DFT results

According to PBE, CdF2 [P42/mnm] has a unit-cell volume of 96.61 Å³, a number of atoms in the cell of 6 and a volume per atom of 16.10 Å³. At the PBEsol level, Y2C electride [R-3m] shows a unit-cell volume (hexagonal axes) of 200.5 Å³, a number of formula units Z of 3 and a volume per atom of 22.28 Å³. According to HSE06, HfNbC [Fmmm] has a unit-cell volume of 327.8 Å³, a number of formula units Z of 8 and a volume per atom of 13.66 Å³. At the GFN1-xTB (tight binding) level, B4N3As [Imm2] shows a cell volume (Z = 2) of 165.1 Å³. According to r2SCAN, ZnHf4N3 [P63/mmc] has a volume of the unit cell of 216.3 Å³, a number of atoms in the cell of 16 and a volume per atom of 13.52 Å³. At the PBE level, In2GaSb3 [P3m1] shows a volume of the conventional unit cell (6 atoms) of 206.4 Å³. According to SevenNet-0 (machine-learned potential), ZrNbAl4 [P6/mmm] has a cell volume V (6 atoms) of 104.4 Å³ and a volume per atom of 17.40 Å³. At the HSE06 level, La5Al3Ti3O18 [C2/m] shows a volume of the unit cell (Z = 4) of 1343 Å³. According to BEEF-vdW, Al3Ni2 [Immm] has a unit cell volume (Z = 2) of 134.6 Å³. According to r²SCANh, BaNb2O6 [Pmma] has a unit-cell volume (Z = 4) of 499.0 Å³ and a volume per atom of 13.86 Å³. According to r2SCAN, ZrTiN2 [P3m1] has a volume of the unit cell of 129.8 Å³ and a number of formula units Z of 3. At the PBEsol level, NaLi3N12 [C2/m] (remark: doubtful: the cell isn't fully relaxed) shows a volume of the unit cell of 367.4 Å³ and a number of formula units Z of 2. According to vdW-DF3-opt1, Pt2CoAl3 [P4/mmm] has a unit cell volume of 80.03 Å³, a number of formula units Z of 1 and a volume per atom of 13.34 Å³. According to r2SCAN, ZrRuO4 [P2/c] has a unit cell volume of 138.2 Å³ and a number of formula units Z of 2. At the PBE level, Mg2CoNi3 [P63/mmc] shows a conventional cell volume of 158.5 Å³ and a number of atoms in the cell of 12. According to r²SCAN+D3(BJ), ordered SnTaS0.5Se3.5 [P3m1] has a cell volume of 286.0 Å³ and a number of atoms in the cell of 12. At the PBEsol level, Ga2AlN3 [Cm] shows a volume of the unit cell (Z = 4) of 265.6 Å³ and a volume per atom of 11.07 Å³. At the MACE-MPA-0 (machine-learned potential) level, vacancy-ordered double perovskite K2TiCl6 shows a unit-cell volume (36 atoms) of 1041 Å³. According to LDA, Al2CTe [P-4m2] has a volume of the conventional unit cell of 72.59 Å³, a number of atoms in the cell of 4 and a volume per atom of 18.15 Å³. At the r2SCAN level, MgLi2TiS4 [I-42m] shows a unit cell volume (Z = 2) of 342.7 Å³ and a volume per atom of 21.42 Å³. At the r2SCAN level, Ti5AgSn3 [P63/mcm] shows a cell volume (Z = 2) of 333.2 Å³. At the LDA level, Ti2ZrS4Se2 [P3m1] shows a unit cell volume of 174.0 Å³ and a number of atoms in the cell of 9. According to PET-OMat-S (machine-learned potential), SrLaZn2Si2 [P-3m1] has a conventional cell volume (Z = 1) of 140.7 Å³ and a volume per atom of 23.45 Å³. At the PBEsol level, Sr2Pt [R-3m] shows a cell volume V (hexagonal axes) of 331.2 Å³, a number of formula units Z of 3 and a volume per atom of 36.80 Å³. At the PET-OMAD-S+D3(BJ) (machine-learned potential) level, Mg6S2Se3Te [P3m1] shows a volume of the unit cell (Z = 1) of 301.1 Å³. At the PET-OMat-S (machine-learned potential) level, V4Au [Fmmm] shows a unit cell volume of 287.6 Å³ and a number of atoms in the cell of 20. At the LDA level, BaO [P63/mmc] shows a unit cell volume (Z = 2) of 95.26 Å³. According to PET-OMat-S (machine-learned potential), TiNiSi [F-43m] has a unit-cell volume (Z = 4) of 173.5 Å³ and a volume per atom of 14.45 Å³. According to r2SCAN, CoGa2Al6 [P-62m] has a unit cell volume of 140.8 Å³ and a number of atoms in the cell of 9. According to PBEsol, Nb2Ga [I4/mmm] has a conventional cell volume of 100.4 Å³, a number of formula units Z of 2 and a volume per atom of 16.74 Å³. At the r2SCAN level, CrMoAu10 [C2/m] shows a conventional cell volume (Z = 2) of 416.1 Å³ and a volume per atom of 17.34 Å³. According to r2SCAN, ZnC4H4SeS3 [P1] has a unit cell volume of 224.7 Å³ and a number of atoms in the cell of 13.